Task: estimate the r2SCAN+rVV10 result for rhombohedral AlGeTe (R-3m, #166).
Answer: volume of the unit cell (hexagonal axes, 18 atoms) 506.0 Å³

Q: What does rVV10 give for orthorhombic WMo<sub>3</sub>Se<sub>2</sub>Te<sub>6</sub> (Imm2, #44)?
A: The volume of the unit cell is 609.1 Å³ and the number of atoms in the cell is 24.

Task: estimate the HISS result for tetragonal Li<sub>2</sub>RaSiSe<sub>4</sub> (I-42m, #121).
Answer: volume of the unit cell (Z = 2) 415.2 Å³

Q: What does HSE give for Yb6O6SeS2 (P-31m)?
A: The volume of the unit cell (Z = 1) is 233.0 Å³ and the volume per atom is 15.54 Å³.

Task: estimate the r²SCAN result for orthorhombic TaNbSbO<sub>7</sub>F (Amm2, #38).
Answer: volume of the unit cell (22 atoms) 264.2 Å³

Task: estimate the Tersoff (force field) result for 4H-Ge (P6<sub>3</sub>/mmc, #194).
Answer: volume of the unit cell 181.0 Å³ and number of atoms in the cell 8

Q: What does r2SCAN+rVV10 give for tetragonal RbIn<sub>4</sub> (I4/mmm, #139)?
A: The volume of the unit cell (10 atoms) is 301.8 Å³.

Task: estimate the vdW-DF-C09 result for tetragonal TaVIr<sub>6</sub>Al<sub>4</sub> (I4/mmm, #139).
Answer: volume of the unit cell 334.8 Å³ and number of atoms in the cell 24

Q: What does r²SCAN give for rhombohedral ScHfNb<sub>2</sub>C<sub>4</sub> (R-3m, #166)?
A: The volume of the unit cell (hexagonal axes, 24 atoms) is 283.2 Å³.

Task: estimate the MS2 result for orthorhombic Cs<sub>2</sub>Sb (Pnma, #62).
Answer: volume of the unit cell 1184 Å³, number of atoms in the cell 24 and volume per atom 49.33 Å³

Q: What does r2SCAN+rVV10 give for triclinic C<sub>14</sub>H<sub>4</sub>N<sub>4</sub>F<sub>6</sub> (P-1, #2)?
A: The volume of the unit cell (28 atoms) is 294.3 Å³ and the volume per atom is 10.51 Å³.

Q: What does BLYP give for Ir?
A: The volume of the unit cell is 60.96 Å³, the number of atoms in the cell is 4 and the volume per atom is 15.24 Å³.

Q: What does r²SCAN give for monoclinic CsAgAu<sub>2</sub>Se<sub>2</sub> (C2/c, #15)?
A: The volume of the unit cell (Z = 4) is 768.3 Å³.

Task: estimate the r²SCAN result for cubic RbB<sub>6</sub> (Pm-3m, #221).
Answer: volume of the unit cell (7 atoms) 77.70 Å³

Task: estimate the DFT-LDA result for monoclinic ScSb<sub>3</sub>SeTe<sub>5</sub> (Pm, #6).
Answer: volume of the unit cell 298.2 Å³ and number of atoms in the cell 10

Q: What does GGA-PBEsol give for monoclinic Ti<sub>2</sub>NbGe (P2<sub>1</sub>/m, #11)?
A: The volume of the unit cell is 127.2 Å³ and the number of atoms in the cell is 8.

Q: What does HSE give for tetragonal Ag<sub>2</sub>NiSn (P4/nmm, #129) (remark: doubtful: it relaxed to a cell whose proportions differ from the given one's by over 8%)?
A: The volume of the unit cell (8 atoms) is 133.4 Å³.

Task: estimate the r²SCAN result for monoclinic Tl<sub>2</sub>MoO<sub>6</sub> (C2/c, #15).
Answer: volume of the unit cell (72 atoms) 950.4 Å³

Q: What does r²SCAN give for tetragonal PbBr<sub>2</sub> (P4<sub>2</sub>/mnm, #136)?
A: The volume of the unit cell is 231.6 Å³ and the number of formula units Z is 2.

Task: estimate the DFT-LDA result for trigonal CdSiAs<sub>2</sub> (P3m1, #156).
Answer: volume of the unit cell 94.06 Å³, number of atoms in the cell 4 and volume per atom 23.52 Å³

Task: estimate the GGA-PBEsol result for Mn2CoNi (P4/mmm).
Answer: volume of the unit cell (4 atoms) 46.09 Å³

Q: What does MACE-MPA-0 (machine-learned potential) give for tetragonal Sr<sub>2</sub>InPO<sub>6</sub> (P4/mmm, #123)?
A: The volume of the unit cell is 126.4 Å³, the number of atoms in the cell is 10 and the volume per atom is 12.64 Å³.

Task: estimate the EAM (force field) result for tetragonal AlMo (I4<sub>1</sub>/amd, #141).
Answer: volume of the unit cell 136.7 Å³ and number of formula units Z 4

Task: estimate the PW91 result for monoclinic Pd<sub>3</sub>NiGeSi<sub>3</sub> (Pm, #6).
Answer: volume of the unit cell (Z = 1) 119.5 Å³